We ran PBE on intermetallic NbIr3 (Pm-3m) and found that its unit-cell volume (Z = 1) is 60.30 Å³. We ran OFR2 on AuSbS2 (P-1) and found that its unit cell volume (8 atoms) is 205.4 Å³ and its volume per atom is 25.68 Å³.